{"compound": "CaLaPt2Ni6B2", "space_group": "P6/mmm", "method": "TPSS", "remark": "doubtful: it includes the strain energy of another functional's geometry", "formation energy from the elements [eV atom⁻¹]": -0.50}
{"compound": "AtCa3I5", "space_group": "R3, no. 146", "method": "rVV10", "formation energy from the elements [eV atom⁻¹]": -1.93}
{"compound": "CrRuIr4", "space_group": "C2/m", "method": "r2SCAN", "formation energy from the elements [eV atom⁻¹]": -0.10}
{"compound": "Al3Ba2In4Zn", "space_group": "P-4m2, no. 115", "method": "r2SCAN", "formation energy from the elements [eV atom⁻¹]": -0.39}
{"compound": "F2NiSSe5", "space_group": "P1, no. 1", "method": "HSE06", "remark": "doubtful: it includes the strain energy of another functional's geometry", "formation energy from the elements [eV atom⁻¹]": -0.54}
{"compound": "ClGdHI", "space_group": "P6_3mc, no. 186", "method": "r2SCAN+rVV10", "formation energy from the elements [eV atom⁻¹]": -1.72}
{"compound": "NiAs-type STi", "measured": "formation enthalpy -271.96 kJ/mol (NiAs type, 298 K)", "method": "r2SCAN", "formation energy from the elements [eV atom⁻¹]": -1.59}
{"compound": "Al2TaW", "space_group": "Cmmm, no. 65", "method": "SevenNet-0 (machine-learned potential)", "remark": "doubtful: it relaxed to a cell whose proportions differ from the given one's by over 8%", "formation energy from the elements [eV atom⁻¹]": -0.16}
{"compound": "tetragonal BH4Na", "space_group": "P4_2/nmc, no. 137", "measured": "BH4Na (Fm-3m): formation enthalpy -188.6 kJ/mol (298 K)", "method": "HSE06", "formation energy from the elements [eV atom⁻¹]": -0.35}
{"compound": "Hg3Se16W8", "space_group": "P-3m1, no. 164", "method": "r2SCAN+rVV10", "formation energy from the elements [eV atom⁻¹]": -0.51}
{"compound": "ErMo3", "space_group": "P4/nmm, no. 129", "method": "r2SCAN", "formation energy from the elements [eV atom⁻¹]": 0.07}
{"compound": "CrFe4Mo", "space_group": "F-43m, no. 216", "method": "r2SCAN", "formation energy from the elements [eV atom⁻¹]": 0.20}